Al3CdLiSb4 (P-42m, No. 111) by r2SCAN+rVV10 => volume of the unit cell 247.5 Å³, number of formula units Z 1
Ga2SeS (P-3m1) by vdW-DF3-opt2 => volume of the unit cell (8 atoms) 186.2 Å³
orthorhombic lanthanum rhodate by PBE => volume of the unit cell (Z = 4) 255.8 Å³, volume per atom 12.79 Å³
MnAg2SbS4 (Pmn21, No. 31) by r²SCAN => volume of the unit cell 380.6 Å³, number of formula units Z 2
BaSrPdH6 (Aea2) by r²SCAN => volume of the unit cell 472.3 Å³, number of formula units Z 4
TaRuBa2O6 (P4/mmm, No. 123) by PBEsol => volume of the unit cell (10 atoms) 131.8 Å³, volume per atom 13.18 Å³
Ba4Sn3GeO12 (P1) by r²SCAN => volume of the unit cell (20 atoms) 364.1 Å³
Li4AsH (I41/a) by PBE+D3(BJ) => volume of the unit cell 339.2 Å³, number of atoms in the cell 24
Au2KCs3AsP (Pm, No. 6) by LDA => volume of the unit cell 249.9 Å³, number of formula units Z 1
cubic barium titanate by optB88-vdW => volume of the unit cell (5 atoms) 64.73 Å³
Mo2Nb2Se5S (Pm, No. 6) by PBE => volume of the unit cell (10 atoms) 194.5 Å³
Al5C3N (P63mc, No. 186) by r²SCAN => volume of the unit cell 203.2 Å³, number of atoms in the cell 18
CsTlTe (P3m1) by r²SCAN => volume of the unit cell (3 atoms) 138.6 Å³
Zn5S2Te3 (R3m) by PET-OMAD-S (machine-learned potential) => volume of the unit cell (hexagonal axes) 731.3 Å³, number of atoms in the cell 30, volume per atom 24.38 Å³
LaHCl2 (R3m, No. 160) by PET-OMAD-S+D3(BJ) (machine-learned potential) => volume of the unit cell (hexagonal axes) 256.2 Å³, number of atoms in the cell 12
NiCoFe3 (Fmm2, No. 42) by PBEsol => volume of the unit cell 218.1 Å³, number of atoms in the cell 20